Simulation summary

When tetragonal AlAu₂GaLa (space group P4/nmm) is calculated with r2SCAN, the bandwidth of hyperbolic dispersion is 0.00 eV and the mean imaginary dielectric constant ε₂ due to interband transitions at wavelengths of 800 to 2500 nm is 34.

We ran r2SCAN on tetragonal Ag₂GaLaSn (space group P4/nmm) and found that its bandwidth of hyperbolic dispersion is 0.00 eV and its mean imaginary dielectric constant ε₂ due to interband transitions at wavelengths of 800 to 2500 nm is 28.